Calculated properties

Q: What does rVV10 give for MnFe2Co4Pd2 (No. 156) (remark: another spin order may be lower)?
A: The net magnetic moment is 11.59 μB/formula unit.